Calculated properties

Within r2SCAN+U, HLi3MnO8P2 (P2_1) is found to have an average spin moment m_s per Mn site including the moments it induces of 5 μB.
Within r²SCAN, AlBaRh (Pnma) is found to have a Drude plasma frequency of 3.37 eV, a square root of the mean-square Fermi velocity of 4.14 ×10⁵ m/s, a ρλ of 20.2 ×10⁻¹⁶ Ω m², a smallest intraband plasma frequency of 3.19 eV, a largest intraband plasma frequency of 3.65 eV and a resistivity scaling figure of merit ρλ for the best axis of 16.9 ×10⁻¹⁶ Ω m².
Within r²SCAN, Ce3Pd5Si (Imma) is found to have a Pd–Si nearest-neighbor distance of 2.46 Å and a Ce–Pd nearest-neighbor distance of 2.95 Å.
AsB2P (Pmc2_1) (+2.4% biaxial strain in the (001) plane, other dimensions held) was studied in rSCAN, where its elastic strain energy equals 18.72 meV per atom and its avg. in-plane stress (+ = tension) equals 9.506 GPa.
Within r2SCAN+rVV10, glassy As50Sb7Sn10Te33 (remark: a learned potential made the glass; its conductivities tend to be high) is found to have a Cahill-Pohl minimum thermal conductivity at room temperature of 0.30 W m⁻¹ K⁻¹, a Cahill-Pohl lower limit to the thermal conductivity at high T of 0.30 W m⁻¹ K⁻¹, a P-wave velocity V_P of 2.49 km s⁻¹ and a S-wave velocity of 1.38 km s⁻¹.
Within r2SCAN+rVV10, Sr4Se3S (Pm-3m) is found to have a formation energy from the elements of -2.40 eV/atom.
Ni5Sc6 (Immm) was studied in r²SCAN, where its interband contribution to ε_2 at 3 eV equals 12 and its interband contribution to ε_2 at 5 eV equals 9.4.
Within r²SCAN, InAlO3 (R-3) (at 600 K) is found to have a cubic-to-harmonic force ratio in percent at classical thermal displacements of 18, a percentage contribution of four-phonon processes to the scattering of heat-carrying phonons of 8 and a percentage contribution of tunneling to thermal conductivity of 10.